{"formula": "KCuTiTe3", "sg": "Cmcm", "xc": "r2SCAN+rVV10", "unit cell volume [Å³]": 655.4, "number of atoms in the cell": 24, "volume per atom [Å³]": 27.31}
{"formula": "cubic ReO3", "xc": "GGA-PBEsol", "unit cell volume (4 atoms) [Å³]": 53.45, "volume per atom [Å³]": 13.36}
{"formula": "LiZrIn6", "sg": "P4/mmm", "xc": "DFT-LDA", "unit cell volume (8 atoms) [Å³]": 168.9}
{"formula": "CaAl2GaSi", "sg": "I4mm", "xc": "r²SCAN", "unit cell volume [Å³]": 193.0, "number of formula units Z": 2}